DFT results

rock-salt ThN, wavelength: 633, thickness: 10 by r2SCAN, for the best-conducting or the mean polarisation → lowest plasmon resonance energy (max-conductivity or avg. polarization) 2.72 eV, ħω at interband Im ε = 1 (best-conducting or mean polarization) 1.28 eV
Ni$_2$V$_4$O$_9$ (#9) by r2SCAN+rVV10 → magnetic moment per atom 0.13 Bohr magnetons per atom
stannite-type Zn$_2$CuGaSe$_4$ by HSE06 hybrid DFT → theoretical band gap 1.78 eV
Cmcm CrB(010) on P-4m2 CdZnTe2(100) [zincblende (110)] by r2SCAN+rVV10 (remark: this method failed a lab check: work of separation) → work of separation 1.78 J/m2
CdHfSi2O7 (C2) by G0W0+BSE → optical reflectance for 589 nm light 8.624 %, index of refraction at 589 nm 1.831
Y2Pt3PdGa2 (P3m1), neutral Y vacancy (next to 6 Ga, 1 Pd and 7 Pt), 32-atom cell, from the pure elements by r2SCAN meta-GGA → E$_{form}$ 4.64 eV
Sc$_3$RuCoGa$_4$ (#174) by r2SCAN meta-GGA → theoretical band gap 0.00 eV
Hf3TiPd12 (P-3m1) by HSE06 hybrid DFT → theoretical band gap 0.00 eV
PdPtS2 (Pmna) by r2SCAN meta-GGA → G 29 GPa, Young's modulus 80 GPa
TlUO$_3$F (#11) by r2SCAN meta-GGA → energy above the convex hull 0.0 meV/atom, E$_{coh}$ per atom 5.67 eV/atom, D$_{calc}$ 8.49 g cm⁻³, formation enthalpy with spin-orbit coupling -2.833 eV/atom
Nb2Cr3Al (R-3m), neutral Nb-on-Cr antisite, 24-atom cell by HSE06 hybrid DFT → average DOS within approximately ±0.4 eV of the Fermi level 0.439 states/eV per atom
Si$_6$CSn$_2$Ge$_3$ (#5), -1.6% biaxial strain in the (001) plane by r2SCAN meta-GGA → distance from Ge to its farthest first-shell neighbor 2.523 Å, strain perpendicular to the (001) plane 0.964 %
Zr4MoC4 (I4/m) by r2SCAN meta-GGA → C33 405.6 GPa, C44 118.6 GPa, VRH Poisson's ratio 0.217, v$_L$ (polycrystal) 7.584 km/s, speed of sound (shear waves, polycrystal) 4.560 km/s, θ$_D$ from elastic constants 627.3 K
CaAl2Si2-type BaCd$_2$As$_2$ (#164), at 2 GPa by r2SCAN meta-GGA → cell volume per atom 26.8 Å3/atom
HfTa2W8 (C2/m), +1.5% uniaxial strain along [001] by r2SCAN meta-GGA → cell volume per atom 16.7 Å3/atom
TiTaVRh (#216) by r2SCAN meta-GGA → electron-phonon coupling constant λ 0.396, 300 K electron mean free path 5.670 nm
Pb$_4$Be$_2$S$_3$Se$_3$ (#12) by DFT (PBEsol) → lowest zone-center optical phonon frequency (negative if imaginary) -34.11 cm-1
CeCdAsO (#129), at 300 K by r2SCAN meta-GGA → lattice thermal conductivity (κ$_l$) along [100] 2.8 W/(m K), κ$_{lat}$ (b axis) 2.8 W/(m K), κ$_{ph}$ ∥ c 1.4 W/(m K)
BaYAgSe3 (Cmcm), on the lattice of BaYAgTe3 by DFT (PBEsol) → theoretical minimum vertical band gap 1.516 eV
La$_8$Ru$_3$Rh (#8) by r2SCAN meta-GGA → ħω_p 1.69 eV, Fermi-surface rms average of v$_F$ 2.30 ×10⁵ m/s, ρ$_0$ × λ 42.5 ×10⁻¹⁶ Ω m², ω$_p$,min 1.42 eV, maximum plasma energy ħω_p 1.90 eV, product of resistivity and electron mean free path along the most favourable axis 36.9 ×10⁻¹⁶ Ω m²
Ru2ZrSi (Fm-3m), holes by r2SCAN with spin–orbit coupling (remark: The undoped crystal's own electrons and holes change the coefficient by 10 μV/K or more up to 10¹⁹ per cm³ at 600 K and up to 10¹⁹ at 900 K, and the second set's often at heavier doping and lower temperature too. Those values hang on the gap, and on giving electrons and holes the same relaxation time. HSE06 gives these bands a gap of 0.89 eV) → (PF/τ)_max (300 K) 4.5 ×10¹⁰ W/(m K² s), (PF/τ)_max (600 K) 14 ×10¹⁰ W/(m K² s), (PF/τ)_max (900 K) 35 ×10¹⁰ W/(m K² s)
orthorhombic perovskite LaYO$_3$, vacant O site (Va$_\text{O}$), site 8d at 0.19 0.57 0.69 by r2SCAN with HSE06 band edges (remark: further charges may be stable) → photoluminescence linewidth at room temperature for recombination of a valence-band hole with the defect in charge state +1 0.56 eV
YMgRhSi$_2$ (#12) by HSE06 hybrid DFT → theoretical band gap 0.00 eV
Ti8Cr (I4/mmm) by MS1 → average DOS within approximately ±0.2 eV of the Fermi level 1.708 states/eV per atom
ZrTaSi (#139), +3% shear strain between [001] and [100] by PET-MAD-S 1.6 (machine-learned potential) → ΔE vs. the undeformed cell 3.972 meV/atom, shear stress τ 2.373 GPa
Cu$_2$HfTe$_3$ (#12) by r2SCAN+rVV10 → D$_{calc}$ 7.78 g cm⁻³, energy relative to the most stable decomposition products -24 meV/atom, E$_{coh}$ per atom 4.29 eV/atom
(C4H6O4)(CH4N2S)2 (P-1) by r2SCAN+rVV10 → energy above the convex hull 149 meV/atom, E$_{coh}$ per atom 4.28 eV/atom, D$_{calc}$ 1.51 g cm⁻³
Mn4Co8Ga3Al (R-3m) by r2SCAN meta-GGA → E$_{form}$ -0.26 eV/atom
ZnSnTeO$_6$ (#150) by r2SCAN meta-GGA (remark: signs depend on the cell's orientation) → piezoelectric charge constant (d$_{11}$) 1.2 pC/N, piezoelectric charge constant (d$_{14}$) -3.1 pC/N
KEuCuH$_4$ (#11) by r2SCAN meta-GGA → energy above the convex hull 0.0 meV/atom, E$_{coh}$ per atom 2.74 eV/atom, D$_{calc}$ 3.95 g cm⁻³
BaAsSe$_2$ (#5) by r2SCAN with spin–orbit coupling → equilibrium electron-hole pair density of the undoped crystal at 900 K 2.8e+16 per cm³
ZnZrNb$_2$O$_8$ (#3), Zr antisite on the Zn site (Zr$_\text{Zn}$) by r2SCAN with HSE06 band edges (remark: further charges may be stable) → photoluminescence linewidth at room temperature for recombination of a valence-band hole with the defect in charge state +1 0.64 eV